{"compound": "wurtzite-derived Mg2PN3", "method": "HSE06", "n-type Fermi surface complexity factor N_v*K* from HSE06": 1, "HSE06 electron effective mass along the lightest direction [mₑ]": 0.38, "largest principal electron effective mass (HSE06) [mₑ]": 0.45, "minimum same-k energy spacing from the lowest conduction band to the next near the conduction band minimum in HSE06 [eV]": 0.80, "assured N_v*K* for electrons (HSE06)": 1, "assured conduction-band density of states effective mass at the HSE06 level [mₑ]": 0.40}